Calculated properties

Crystal  Symmetry  Method  Result
tetragonal PbTiO3  P4mm  r²SCAN+U  volume of the conventional unit cell 66.25 Å³; number of atoms in the cell 5
Cu3CoTi4  #99  LDA  unit cell volume (8 atoms) 104.7 Å³; volume per atom 13.09 Å³
Tl3Lu  #221  PET-OMAD-S (machine-learned potential)  cell volume 101.2 Å³; number of atoms in the cell 4; volume per atom 25.30 Å³
In3Pd2Mg  #115  r²SCAN  conventional cell volume (Z = 1) 128.8 Å³
Ta4Nb5  I4/mmm  GGA-PBEsol  conventional cell volume 316.3 Å³; number of formula units Z 2
Sn3ZrO8  #156  rigid-ion Morse (force field)  cell volume V (12 atoms) 360.5 Å³; volume per atom 30.04 Å³
CdZn3Se4  #8  Stillinger-Weber (force field)  cell volume 382.6 Å³; number of formula units Z 2
PtSnSe  Pca21  GGA-PBE  cell volume V (Z = 4) 257.8 Å³